Simulation summary

When NaCo2(SO3)2(OH)·H2O (space group P-1) is calculated with r2SCAN+U+rVV10, the asymptotic Curie temperature is -34 K. When CsGd2Ag3Te5 (space group Cmcm) is calculated with r2SCAN+rVV10, the asymptotic Curie temperature is -11 K. We ran r2SCAN+U on GdMnGe2O7 (space group Cmme, #67) and found that its asymptotic Curie temperature is -7.3 K. When Ca2Os2O7 (space group C2, #5) is calculated with r2SCAN meta-GGA, the asymptotic Curie temperature is -877 K.